Simulation summary

With r2SCAN with HSE06 band edges, we obtain for aluminum at the magnesium position in CaMg3SiN4 in I41/a (16f site at (0.03, 0.09, 0.56), most favorable growth conditions for the defect) a formation energy with the Fermi level at midgap of -0.22 eV.

Calculations on Zr2NiPdCu2In2 in P-4m2 with r2SCAN yield a C11 of 225 GPa, a C12 of 74.2 GPa, a C13 of 124 GPa, a C33 of 177 GPa, a C44 of 76.5 GPa and a C66 of 29.6 GPa.

Calculations on MoBO3 in C2/c with HSE06 yield a net spin moment of 0.00 μB per atom.

With r2SCAN, we obtain for YPdAl3 in Pnma a number of 4d electrons per yttrium atom in filled states of 2.2, an Y 4d-band center vs. EF (occupied states) of -1.92 eV, a number of 4d electrons per palladium atom in filled states of 9.3, a Pd 4d-band center vs. EF (occupied states) of -4.44 eV, a number of 3p electrons per aluminum atom in filled states of 2.2 and an Al 3p-band center vs. EF (occupied states) of -3.16 eV.

Calculations on Bi3GaS6 in Cmc21 with r2SCAN shifted to the HSE06 gap with spin–orbit coupling yield a na(589 nm) of 4.64, a real part of the refractive index for E ∥ b at 589 nm of 4.54 and a nc(589 nm) of 4.57.

With r2SCAN, we obtain for alpha-aluminum oxide in R-3c a largest eigenvalue of κ_lat (r2SCAN, phonon BTE, T = 300 K) of 38.19 W/m·K.

Calculations on Ba2Mg2P3 in C2/m with r2SCAN+rVV10 yield an rms vibrational amplitude of P in the a direction at 298 K of 0.089 Å, an RMS atomic displacement (P, b axis, 298 K) of 0.097 Å and a √⟨u_c²⟩ of P at 298 K of 0.090 Å.

Calculations on Li8Sm7Ge10 in Cmmm with r2SCAN yield a mean Bader atomic volume of lithium of 3.4 Å³, a mean Bader atomic volume of samarium of 20.7 Å³ and a mean Bader atomic volume of germanium of 32.2 Å³.

Calculations on δ-Ni2Al3 (600 K) with r2SCAN (remark: metallic, and in good metals electrons carry most of the heat; by r2SCAN, their part is 150 W/(m K) at 300 K; the lattice part leaves out scattering by electrons, so may be too high) yield a phonon thermal conductivity along the a axis of 6.6 W/m·K, a b-direction phonon thermal conductivity kph of 6.6 W/m·K and a LTC along the c-axis of 6.1 W/m·K.

Calculations on HfSbTe in C2/m (temperature: 300) with Boltzmann equation in the hybrid HSE06 (remark: without scattering by electrons, k-mesh untested; metallic, and in good metals electrons carry most of the heat; the lattice part leaves out scattering by electrons, so may be too high) yield a HSE06 lattice thermal conductivity κ_lat at 300 K, averaged over x, y and z of 9.08 W/m·K, a HSE06 Boltzmann-transport lattice thermal conductivity κl along the poorest-conducting direction at 300 K of 7.79 W/m·K and an anisotropy factor κ_lat(max)/κ_lat(min) at T = 300 K from the BTE with the HSE06 hybrid functional of 1.29.

Calculations on BeCdSn2As4 in I-4 (600 K) with r2SCAN+rVV10 yield a median mean free path of heat-carrying phonons of 85 nm, a v_median of heat-carrying phonons of 2.0 km/s and a median τ of heat-carrying phonons of 34 ps.

With r2SCAN+rVV10 with HSE06 band edges, we obtain for a SnS2(0001) (P-3m1)/MoS2(0001) (P63/mmc) junction a valence-band edge of SnS2 above that of MoS2 of -1.62 eV and a conduction-band edge of SnS2 above that of MoS2 of -0.780 eV.

With r2SCAN, we obtain for Li4Ca(BO3)2 in Pnnm a B quadrupolar coupling magnitude of 2.66 MHz and a frequency of the uppermost B NQR line of 1.33 MHz.

With HSE06, we obtain for Li on Zn's site next to N on Se's site in zinc-blende ZnSe in F-43m (remark: the host may rearrange around Li_Zn–N_Se(+1)) an Eb (> 0 is attractive) for Fermi energy at the valence band edge of 0.71 eV.

With r2SCAN+U, we obtain for Cu7Mn11O24 in P1 a bulk modulus K of 164 GPa.

Calculations on Pt5Cu in C2/m with r2SCAN yield an unscreened free-electron (Drude) plasma energy of 6.22 eV, a lowest of the three principal unscreened plasma energies of 4.69 eV, a −ε1/ε2 at 633 nm of 1.1, a solar energy absorption of an opaque layer of 21 %, a visible light transmittance of a 10 nm film of 19 % and a width of the photon-energy range with hyperbolic dispersion of 0.00 eV.

Calculations on SrPbSe2 in P4/mmm with PBEsol yield a bulk modulus K of 50 GPa.

With HSE06, we obtain for Nb3Rh in Pm-3n (+1.5% biaxial strain in the (001) plane, other dimensions held) a lowest optical phonon frequency at Γ (imaginary shown as negative) of 104.1 cm⁻¹.

With r2SCAN, we obtain for Sc5Pt4Al in P4/mmm (remark: metallic, and in good metals electrons carry most of the heat) a bulk-to-shear modulus ratio of 2.88, a longitudinal speed of sound of 4.40 km/s, a shear sound velocity of 2.15 km/s, an average sound velocity of 2.41 km/s, a characteristic Debye temperature Θ of 274 K and a minimum lattice thermal conductivity κ_min of 0.70 W/m·K.

Calculations on TiVAl4B12 in P6mm with r2SCAN with the coupling to phonons yield a Sommerfeld constant γ from r2SCAN of 15.22 mJ/(mol K²).

With r2SCAN, we obtain for PtGa in P63/mmc an Im ε_inter at ħω = 0.5 eV of 28, an Im ε_inter at ħω = 0.75 eV of 6.4, an Im ε_inter at ħω = 1 eV of 4.7, an Im ε_inter at ħω = 1.25 eV of 5.7, an Im ε_inter at ħω = 1.5 eV of 9.3 and an Im ε_inter at ħω = 2 eV of 16.

With HSE06, we obtain for the fluorine–tin complex (F(N)–Sn(Ga)) in wurtzite gallium nitride an Eb (> 0 is attractive) for (F(N)-Sn(Ga))[+3] from F(N)[+2] + Sn(Ga)[+1] of -1.39 eV and an Eb (> 0 is attractive) for (F(N)-Sn(Ga))[+1] from F(N)[0] + Sn(Ga)[+1] of 1.49 eV.

With r2SCAN, we obtain for FeRu in P63/mmc a net spin moment of 0.00 μB per atom.

Calculations on Ca4ZnFe3Si8O24 in P2 with r2SCAN+U yield a fully spin-polarised energy range at the top of the valence band of 0.11 eV and an opposite-spin conduction band edge above the CBM of 0.05 eV.